Computed values

Crystal  Space group  Theory  Remark  Result
RhCo3P  Pm-3m  PET-OMat-S (machine-learned potential)  -  volume of the unit cell 68.68 Å³; number of atoms in the cell 5
Ag2CdGeTe3Se  Cm  r²SCAN  -  conventional cell volume 491.2 Å³; number of atoms in the cell 16
AuGaSSe  Pmm2  PBE+D3(BJ)  -  conventional cell volume 81.90 Å³; number of formula units Z 1
delta-HfN  -  PBEsol  -  unit cell volume 90.54 Å³; number of formula units Z 4; volume per atom 11.32 Å³
Ga3AlP4  R3m  PBEsol  -  unit cell volume (hexagonal axes) 484.6 Å³; number of formula units Z 3; volume per atom 20.19 Å³
TaVRu2  P4/mmm  PBE  -  cell volume (4 atoms) 59.12 Å³; volume per atom 14.78 Å³
ThZrTiO6  Cm  PBEsol  -  conventional cell volume 244.7 Å³; number of atoms in the cell 18
Ti2PtNi2  P4/mbm  r²SCAN  -  unit cell volume 133.8 Å³; number of formula units Z 2; volume per atom 13.38 Å³
PbSi3C2Ge2  R3m  GFN1-xTB (tight binding)  -  conventional cell volume (hexagonal axes, Z = 3) 416.6 Å³; volume per atom 17.36 Å³
La4Sn2Br3  P-3m1  optB86b-vdW  -  unit cell volume (9 atoms) 303.8 Å³
beta1-Cu3Al  Fm-3m  MS1  -  volume of the conventional unit cell 191.3 Å³; number of formula units Z 4
AgPdMn2As2  P-4m2  PET-OMat-S (machine-learned potential)  not the ground state  unit-cell volume (Z = 1) 101.5 Å³